We ran PW91 on bcc indium and found that its unit cell volume is 56.47 Å³ and its number of atoms in the cell is 2.
We ran PET-OMat-S (machine-learned potential) on CaMgC2N4 (R-3m) and found that its volume of the conventional unit cell (hexagonal axes) is 312.0 Å³ and its number of formula units Z is 3.
We ran PET-OMat-S (machine-learned potential) on Cr6BSnSi (P-6) and found that its unit cell volume is 110.7 Å³ and its number of atoms in the cell is 9.
When LaAg2Bi2 (Cmcm) is calculated with r²SCAN+rVV10, the volume of the conventional unit cell (Z = 4) is 516.8 Å³.
When TiMnO3-II is calculated with MACE-MPA-0 (machine-learned potential), the volume of the unit cell (hexagonal axes) is 343.6 Å³, the number of formula units Z is 6 and the volume per atom is 11.45 Å³.
We ran PET-MAD-S 1.6 (machine-learned potential) on LaAg2Cd2 (I4/mmm) and found that its conventional cell volume (Z = 2) is 236.9 Å³ and its volume per atom is 23.69 Å³.
We ran DFT-r2SCAN on Mg3HgTe4 (P-43m) and found that its unit cell volume is 273.5 Å³, its number of atoms in the cell is 8 and its volume per atom is 34.19 Å³.
We ran DFT-r2SCAN on Hf2In3 (Fdd2) and found that its unit-cell volume is 870.0 Å³, its number of atoms in the cell is 40 and its volume per atom is 21.75 Å³.
When Co3CrO8 (Cc) is calculated with r²SCAN+U, the volume of the conventional unit cell is 462.2 Å³, the number of atoms in the cell is 48 and the volume per atom is 9.630 Å³.
We ran HISS on Sn5Se7 (C2/m) and found that its volume of the unit cell is 656.2 Å³ and its number of formula units Z is 2.
We ran r²SCAN+rVV10 on thallium(III) bromide (C2/m) and found that its unit cell volume (16 atoms) is 515.7 Å³.
When BaGeSi3O9 (P-6c2) is calculated with DFT-r2SCAN, the volume of the conventional unit cell (28 atoms) is 360.9 Å³.
When Ce3ZrO8 (C2/m) is calculated with SevenNet-l3i5 (machine-learned potential), the unit cell volume (Z = 2) is 312.6 Å³.
We ran r²SCAN+D3(BJ) on Sn3Se4Te2 (P3m1) and found that its volume of the unit cell is 254.8 Å³ and its number of atoms in the cell is 9.
We ran PET-MAD-S 1.6 (machine-learned potential) on ilmenite-type zinc metastannate and found that its unit cell volume (hexagonal axes, Z = 6) is 341.9 Å³ and its volume per atom is 11.40 Å³.
When InAl5P6 (R3) is calculated with DFT-PBEsol, the cell volume V (hexagonal axes) is 762.4 Å³ and the number of atoms in the cell is 36.